Simulation summary

We ran DFT (PBEsol) on K₂CdZnF₆ in Fm-3m, No. 225 and found that its conventional cell volume is 597.4 Å³, its number of atoms in the cell is 40 and its volume per atom is 14.94 Å³.

We ran DFT (r2SCAN) on MnRhGe in P-62m, No. 189 and found that its unit cell volume (9 atoms) is 133.0 Å³.

We ran optB86b-vdW on MgSi in Pnma and found that its conventional cell volume is 151.2 Å³ and its number of atoms in the cell is 8.

When Rb₁₇Gd₅O₁₆ in P2₁/m, No. 11 is calculated with DFT (r2SCAN), the volume of the conventional unit cell (76 atoms) is 1868 Å³ and the volume per atom is 24.58 Å³.

We ran PET-OMAD-S (machine-learned potential) on AlB2-type YSi₂ and found that its unit cell volume is 55.80 Å³ and its number of formula units Z is 1.

When Sc4In3N7 in I4mm is calculated with hybrid DFT (HSE06), the cell volume is 332.7 Å³ and the number of atoms in the cell is 28.

We ran r2SCAN+D3(BJ) on SiSe₂ in Pa-3, No. 205 and found that its volume of the unit cell is 229.3 Å³ and its number of formula units Z is 4.

We ran hybrid DFT (HSE06) on Ti₂TaVC₂ in Cm, No. 8 and found that its cell volume (12 atoms) is 151.7 Å³.

When filled skutterudite CaOs₄Sb₁₂ is calculated with DFT (r2SCAN), the conventional cell volume (Z = 2) is 824.5 Å³ and the volume per atom is 24.25 Å³.

We ran rVV10 on NiSc₂S₄ in C2/m, No. 12 (remark: not the ground state) and found that its unit cell volume is 273.6 Å³ and its number of formula units Z is 2.

When VFePt₂ in P4/mmm, No. 123 is calculated with DFT (PBEsol) (remark: doubtful), the volume of the conventional unit cell (4 atoms) is 54.14 Å³.

We ran DFT (r2SCAN) on In3GaPSb3 in Amm2 and found that its unit cell volume is 497.5 Å³ and its number of formula units Z is 2.